{"formula": "RbNa7Co2O6", "sg": "C2/m", "xc": "PBE", "net moment [μB/formula unit]": 0.00}
{"formula": "Na2PbNiO4", "sg": "C2/c", "xc": "r2SCAN+U", "magnetic moment [μB per formula unit]": 0.00}
{"formula": "MnAuNiIn", "sg": "P4_2/mmc", "xc": "PBEsol", "remark": "another spin order may be lower", "magnetic moment [μB per formula unit]": 3.87}
{"formula": "ZrZn2", "sg": "P63/mmc", "xc": "r2SCAN", "magnetic moment [μB/formula unit]": 1.13}
{"formula": "Hf2Ru4BeAs", "sg": "P4/mmm", "xc": "r2SCAN", "total magnetization per formula unit [μB]": 0.00}
{"formula": "MnNiAs", "sg": "R3m", "xc": "r2SCAN", "magnetic moment [μB/formula unit]": 4.1}
{"formula": "Ba4Sc3O10", "sg": "I4/mmm", "xc": "r2SCAN", "total spin moment per formula unit [μB]": 3.00}
{"formula": "Sr5Mn2O9", "sg": "Imm2", "xc": "r2SCAN+U", "net moment [μB/formula unit]": 0.00}